First-principles data

HSE06 + SOC predicts that holes in Sr2LaTaN4 in Pmn21 has a thermoelectric power at 300 K and a carrier density of 1e+18 cm⁻³ of 626 μV K⁻¹, a thermoelectric power at 300 K and a carrier density of 1e+19 cm⁻³ of 428 μV K⁻¹, a thermoelectric power at 300 K and a carrier density of 1e+20 cm⁻³ of 232 μV K⁻¹ and a thermoelectric power at 300 K and a carrier density of 1e+21 cm⁻³ of 64 μV K⁻¹.
r2SCAN + SOC gives p-type conduction in monoclinic Sr2SnBiP in P21/m (remark: The undoped crystal's own electrons and holes change the coefficient by 10 μV/K or more up to 10¹⁹ per cm³ at 600 K and up to 10²⁰ at 900 K, and the second set's often at heavier doping and lower temperature too. Those values, of which some even have their sign reversed, hang on the gap, and on giving electrons and holes the same relaxation time. r2SCAN usually makes a gap too narrow. HSE06 gives these bands a gap of 0.40 eV) a thermoelectric power at 300 K and a carrier density of 1e+18 cm⁻³ of 437 μV K⁻¹, a thermoelectric power at 300 K and a carrier density of 1e+19 cm⁻³ of 251 μV K⁻¹, a thermoelectric power at 300 K and a carrier density of 1e+20 cm⁻³ of 119 μV K⁻¹ and a thermoelectric power at 300 K and a carrier density of 1e+21 cm⁻³ of 33 μV K⁻¹.
r2SCAN + SOC predicts that free carriers (electrons) in rhombohedral KYS2 in R-3m has a thermoelectric power at 300 K and a carrier density of 1e+18 cm⁻³ of -541 μV K⁻¹, a thermoelectric power at 300 K and a carrier density of 1e+19 cm⁻³ of -344 μV K⁻¹, a thermoelectric power at 300 K and a carrier density of 1e+20 cm⁻³ of -161 μV K⁻¹ and a thermoelectric power at 300 K and a carrier density of 1e+21 cm⁻³ of -45 μV K⁻¹.
r2SCAN + SOC predicts that p-type conduction in triclinic Bi3TaO7 in P-1 has a thermoelectric power at 300 K and a carrier density of 1e+18 cm⁻³ of 566 μV K⁻¹, a thermoelectric power at 300 K and a carrier density of 1e+19 cm⁻³ of 372 μV K⁻¹, a thermoelectric power at 300 K and a carrier density of 1e+20 cm⁻³ of 205 μV K⁻¹ and a thermoelectric power at 300 K and a carrier density of 1e+21 cm⁻³ of 75 μV K⁻¹.
hybrid DFT (HSE06) gives holes in DyP in Fm-3m a thermoelectric power at 300 K and a carrier density of 1e+18 cm⁻³ of -6 μV K⁻¹, a thermoelectric power at 300 K and a carrier density of 1e+19 cm⁻³ of -6 μV K⁻¹, a thermoelectric power at 300 K and a carrier density of 1e+20 cm⁻³ of -4 μV K⁻¹ and a thermoelectric power at 300 K and a carrier density of 1e+21 cm⁻³ of 17 μV K⁻¹.
HSE06 + SOC gives free carriers (electrons) in monoclinic Bi2Hg3S2Cl8 in C2/m a thermoelectric power at 300 K and a carrier density of 1e+18 cm⁻³ of -628 μV K⁻¹, a thermoelectric power at 300 K and a carrier density of 1e+19 cm⁻³ of -430 μV K⁻¹, a thermoelectric power at 300 K and a carrier density of 1e+20 cm⁻³ of -236 μV K⁻¹ and a thermoelectric power at 300 K and a carrier density of 1e+21 cm⁻³ of -61 μV K⁻¹.
HSE06 + SOC gives p-type conduction in monoclinic La2YInO6 in P21/c a thermoelectric power at 300 K and a carrier density of 1e+18 cm⁻³ of 615 μV K⁻¹, a thermoelectric power at 300 K and a carrier density of 1e+19 cm⁻³ of 420 μV K⁻¹, a thermoelectric power at 300 K and a carrier density of 1e+20 cm⁻³ of 253 μV K⁻¹ and a thermoelectric power at 300 K and a carrier density of 1e+21 cm⁻³ of 125 μV K⁻¹.
HSE06 + SOC gives p-type conduction in orthorhombic In3AlF6 in Fmmm a thermoelectric power at 300 K and a carrier density of 1e+18 cm⁻³ of 548 μV K⁻¹, a thermoelectric power at 300 K and a carrier density of 1e+19 cm⁻³ of 351 μV K⁻¹, a thermoelectric power at 300 K and a carrier density of 1e+20 cm⁻³ of 164 μV K⁻¹ and a thermoelectric power at 300 K and a carrier density of 1e+21 cm⁻³ of 32 μV K⁻¹.
r2SCAN + SOC predicts that free carriers (electrons) in triclinic Sr3Ga4O9 in P-1 has a thermoelectric power at 300 K and a carrier density of 1e+18 cm⁻³ of -370 μV K⁻¹, a thermoelectric power at 300 K and a carrier density of 1e+19 cm⁻³ of -183 μV K⁻¹ and a thermoelectric power at 300 K and a carrier density of 1e+20 cm⁻³ of -54 μV K⁻¹.
HSE06 + SOC gives p-type conduction in monoclinic Sr3CaTi4O12 in C2 a thermoelectric power at 300 K and a carrier density of 1e+18 cm⁻³ of 721 μV K⁻¹, a thermoelectric power at 300 K and a carrier density of 1e+19 cm⁻³ of 523 μV K⁻¹, a thermoelectric power at 300 K and a carrier density of 1e+20 cm⁻³ of 328 μV K⁻¹ and a thermoelectric power at 300 K and a carrier density of 1e+21 cm⁻³ of 149 μV K⁻¹.
r2SCAN + SOC gives holes in Sn3(PO4)F3 in R3 a thermoelectric power at 300 K and a carrier density of 1e+18 cm⁻³ of 758 μV K⁻¹, a thermoelectric power at 300 K and a carrier density of 1e+19 cm⁻³ of 559 μV K⁻¹, a thermoelectric power at 300 K and a carrier density of 1e+20 cm⁻³ of 363 μV K⁻¹ and a thermoelectric power at 300 K and a carrier density of 1e+21 cm⁻³ of 175 μV K⁻¹.
r2SCAN + SOC gives p-type conduction in monoclinic RbAuBr4 (rubidium tetrabromoaurate) in P21/c (remark: The undoped crystal's own electrons and holes change the coefficient by 10 μV/K or more up to 10¹⁸ per cm³ at 900 K, and the second set's often at heavier doping and lower temperature too. Those values hang on the gap, and on giving electrons and holes the same relaxation time. r2SCAN usually makes a gap too narrow; The holes are so heavy that they may hop rather than move in bands, which the calculation assumes) a thermoelectric power at 300 K and a carrier density of 1e+18 cm⁻³ of 744 μV K⁻¹, a thermoelectric power at 300 K and a carrier density of 1e+19 cm⁻³ of 546 μV K⁻¹, a thermoelectric power at 300 K and a carrier density of 1e+20 cm⁻³ of 348 μV K⁻¹ and a thermoelectric power at 300 K and a carrier density of 1e+21 cm⁻³ of 154 μV K⁻¹.
HSE06 + SOC predicts that electrons in HgS in P63/m has a thermoelectric power at 300 K and a carrier density of 1e+18 cm⁻³ of -236 μV K⁻¹, a thermoelectric power at 300 K and a carrier density of 1e+19 cm⁻³ of -84 μV K⁻¹ and a thermoelectric power at 300 K and a carrier density of 1e+20 cm⁻³ of -24 μV K⁻¹.
HSE06 + SOC gives electrons in BiRe2O6 in C2/c a thermoelectric power at 300 K and a carrier density of 1e+18 cm⁻³ of -11 μV K⁻¹, a thermoelectric power at 300 K and a carrier density of 1e+19 cm⁻³ of -11 μV K⁻¹, a thermoelectric power at 300 K and a carrier density of 1e+20 cm⁻³ of -11 μV K⁻¹ and a thermoelectric power at 300 K and a carrier density of 1e+21 cm⁻³ of -6 μV K⁻¹.
r2SCAN + SOC gives free carriers (electrons) in tetragonal RbAgF3 in I4/mcm (remark: The undoped crystal's own electrons and holes change the coefficient by 10 μV/K or more up to 10²¹ per cm³ at 300 K, up to 10²¹ at 600 K and up to 10²¹ at 900 K, and the second set's often at heavier doping and lower temperature too. Those values hang on the overlap, and on giving electrons and holes the same relaxation time. r2SCAN can close a real gap. HSE06 gives these bands no gap) a thermoelectric power at 300 K and a carrier density of 1e+18 cm⁻³ of -9 μV K⁻¹, a thermoelectric power at 300 K and a carrier density of 1e+19 cm⁻³ of -9 μV K⁻¹, a thermoelectric power at 300 K and a carrier density of 1e+20 cm⁻³ of -9 μV K⁻¹ and a thermoelectric power at 300 K and a carrier density of 1e+21 cm⁻³ of -5 μV K⁻¹.
HSE06 + SOC gives p-type conduction in orthorhombic lanthanum scandate a thermoelectric power at 300 K and a carrier density of 1e+18 cm⁻³ of 669 μV K⁻¹, a thermoelectric power at 300 K and a carrier density of 1e+19 cm⁻³ of 472 μV K⁻¹, a thermoelectric power at 300 K and a carrier density of 1e+20 cm⁻³ of 285 μV K⁻¹ and a thermoelectric power at 300 K and a carrier density of 1e+21 cm⁻³ of 131 μV K⁻¹.